Computed values

Task: estimate the r²SCAN result for tetragonal Ge1 Hf1 Ru4 Zn2 [P4/mmm, tetragonal].
Answer: mean imaginary dielectric constant ε₂ due to interband transitions at wavelengths of 800 to 2500 nm 34

Task: estimate the r2SCAN+rVV10 result for monoclinic C10H12ClNO3 [P21, monoclinic].
Answer: K/G 2.15, longitudinal speed of sound 3.96 km/s, transverse wave speed cT 2.12 km/s, average elastic wave velocity vm 2.37 km/s, Debye temperature 338 K and minimum lattice thermal conductivity κ_min 1.0 W/m·K

Task: estimate the r²SCAN result for RbNa2B6O10Cl [P212121].
Answer: Rb 4p orbital occupancy per atom 6.0, Rb 4p-band center vs. VBM (occupied states) -8.53 eV, B 2p orbital occupancy per atom 1.1, B 2p-band center vs. VBM (occupied states) -5.26 eV, O 2p orbital occupancy per atom 4.9 and O 2p-band center vs. VBM (occupied states) -3.16 eV

Task: estimate the r2SCAN+U result for KCd2MoF8 [P2/m].
Answer: energy above hull (E_hull) 59 meV per atom and ρ_calc 4.58 g cm⁻³

Task: estimate the r2SCAN+rVV10 result for monoclinic Ba2 S6 Th1 Ti1 [C2/m, monoclinic].
Answer: average partial charge on barium by Bader partitioning 1.54 e, average partial charge on thorium by Bader partitioning 2.31 e, average partial charge on titanium by Bader partitioning 1.93 e and average partial charge on sulfur by Bader partitioning -1.22 e

Q: What does HSE give for monoclinic F6 Fr1 Ir1 [C2/m, monoclinic]?
A: The calculated Eg^dir is 1.99 eV.

Q: What does r²SCAN give for rhombohedral Ba3 Ni1 O4 [R-3c, rhombohedral] (-2.4% strain applied along the [11-20] axis)?
A: The lowest q = 0 optical phonon frequency ν_opt (minus sign if imaginary) is -317.0 cm-1.

Task: estimate the OFR2 result for hexagonal C1 Hf1 Ti2 [P63/mmc, hexagonal].
Answer: mean atomic volume 15.1 Å^3/atom

Task: estimate the r²SCAN result for cubic Ir1 Rh6 Ti1 [Fm-3m, cubic].
Answer: compression modulus 281 GPa

Q: What does r²SCAN give for orthorhombic K2 Li2 Se4 Ti1 [C222, orthorhombic] (sheared by +1.5% between the [100] and [001] axes) (remark: without LO-TO splitting)?
A: The highest-frequency Γ mode without LO–TO splitting is 449 cm-1.

Task: estimate the r²SCAN result for rhombohedral Al1 Pd3 Zn3 [R-3m, rhombohedral].
Answer: average Bader volume of Pd 19.7 Å3, average Bader volume of Zn 13.2 Å3 and average Bader volume of Al 8.8 Å3

Task: estimate the r²SCAN result for monoclinic As1 Ca2 La1 O6 [P21/c, monoclinic].
Answer: ρ_calc 4.972 g cm⁻³, average distance from each atom to its closest neighbor 2.003 Å, cell length a 5.551 Å, b-axis length 5.834 Å, unit-cell parameter c 9.754 Å and β (conventional cell) 124.4 deg

Task: estimate the r2SCAN+U result for rhombohedral F8 K3 Ni1 Tl3 [R-3m, rhombohedral].
Answer: dNN(Ni–F) 2.05 Å, dNN(K–F) 2.59 Å and dNN(Tl–F) 2.73 Å

Task: estimate the r²SCAN result for rhombohedral Co1 Fe2 Ni6 Y3 [R-3m, rhombohedral].
Answer: electric field gradient Vzz at Fe -5.62 ×10²¹ V/m², asymmetry parameter of the electric field gradient at Fe 0.00, electric field gradient Vzz at Co -0.90 ×10²¹ V/m², asymmetry parameter of the electric field gradient at Co 0.00, modulus of the cobalt nuclear quadrupole coupling e²Qq/h 9.17 MHz and highest pure quadrupole resonance frequency of cobalt 1.97 MHz

Q: What does r²SCAN give for rhombohedral Al1 Ga2 Zn4 [R-3m, rhombohedral]?
A: The average Bader volume of Zn is 15.7 Å3, the average Bader volume of Ga is 17.2 Å3 and the average Bader volume of Al is 14.1 Å3.

Q: What does HSE give for trigonal F6 Mo1 Na1 Rb1 [P-31c, trigonal]?
A: The maximum absolute site-projected moment within Mo spheres is 1.12 Bohr magnetons.

Q: What does r2SCAN+U give for monoclinic Co1 Cu1 F6 Hg1 [C2/c, monoclinic]?
A: The dNN(Cu–F) is 1.91 Å, the dNN(Co–F) is 2.02 Å and the dNN(Hg–F) is 2.15 Å.

Q: What does rev-vdW-DF2 give for monoclinic Mo1 S1 Te3 Ti1 [Cm, monoclinic] (remark: doubtful: the gap is so narrow that the bands may be crossed or inverted)?
A: The calculated band-gap energy is 0.04 eV.

Task: estimate the r²SCAN result for orthorhombic Ga1 In2 Mg3 [Cmmm, orthorhombic].
Answer: reflectance at 450 nm 82 %, reflectance at 550 nm 81 %, reflectance at 633 nm 74 % and reflectance at 650 nm 73 %

Q: What does r²SCAN give for Ba2MgGe2O7 [P-421m]?
A: The net magnetic moment μ is 0.00 μB per atom.

Q: What does r²SCAN give for cubic Gd6 Zn23 [Fm-3m, cubic]?
A: The formation energy per atom is -0.33 eV/atom.

Q: What does r2SCANh give for monoclinic Ag1 Ba7 Nb16 O48 [Pm, monoclinic] (remark: the magnetic order is undecided)?
A: The largest local moment is 0.48 Bohr magnetons and the saturation magnetization is 0.01 T.

Q: What does r2SCAN+rVV10 give for Sr3SbN [P63/mmc] (at 600 K)?
A: The κL along a is 0.77 W/m·K, the lattice thermal conductivity κl in the b direction is 0.77 W/m·K and the κ_lat (c axis) is 2.7 W/m·K.

Task: estimate the HSE result for tetragonal F4 K1 Mg1 Tl1 [I4mm, tetragonal].
Answer: calculated Eg^dir 5.13 eV, calculated fundamental gap including spin–orbit effects 4.88 eV and calculated smallest same-k valence-to-conduction gap with SOC 4.88 eV

Task: estimate the r2SCAN+rVV10 result for a film of rhombohedral Ge4As2Te7(0001) on orthorhombic KCuO2(010).
Answer: work of separation W_sep 0.172 J/m^2, d_min (film–substrate) 3.38 Å and interface dipole potential step ΔV 1.38 eV

Task: estimate the r2SCAN+rVV10 result for monoclinic Rh1 Sb1 Sr1 [P21/c, monoclinic].
Answer: electric field gradient Vzz at Sr -3.68 ×10²¹ V/m², asymmetry parameter of the electric field gradient at Sr 0.73, modulus of the strontium nuclear quadrupole coupling e²Qq/h 27.2 MHz, highest pure quadrupole resonance frequency of strontium 4.33 MHz, electric field gradient Vzz at Rh -6.42 ×10²¹ V/m² and asymmetry parameter of the electric field gradient at Rh 0.88

Q: What does r²SCAN give for rhombohedral Ba4 Ir3 O12 Pa1 [R-3m, rhombohedral]?
A: The formation energy per atom is -2.39 eV/atom.

Q: What does r2SCAN+rVV10 give for cubic K3AlF6?
A: The ρ_calc is 2.81 g cm⁻³, the formation energy ΔEcp relative to the most competing phases is 21 meV per atom and the cohesive energy per atom is 4.63 eV/atom.

Q: What does r²SCAN give for trigonal Al2 O9 Sr3 W1 [P-3m1, trigonal]?
A: The static dielectric constant ε0 is 22.2.

Task: estimate the r2SCAN+rVV10 and r2SCAN result for triclinic As1 In3 Te4 Zn1 [P1, triclinic] (remark: signs depend on the cell's orientation).
Answer: piezoelectric strain tensor component d11 -0.1 pC/N, piezoelectric strain tensor component d12 -1.2 pC/N, piezoelectric strain tensor component d13 1.7 pC/N, piezoelectric strain tensor component d14 2.5 pC/N, piezoelectric strain tensor component d15 1.3 pC/N and piezoelectric strain tensor component d16 -0.9 pC/N

Q: What does r²SCAN give for Cu4O3 [I41/amd] (at 600 K)?
A: The median free path ℓ of the phonons that carry heat is 19 nm, the median velocity of the phonons responsible for heat conduction is 2.1 km/s and the median lifetime of heat-carrying phonons is 8.2 ps.

Task: estimate the r2SCAN+rVV10 result for Mn3PS8 [R-3m].
Answer: energy separation to the next valence band of the same spin 0.62 eV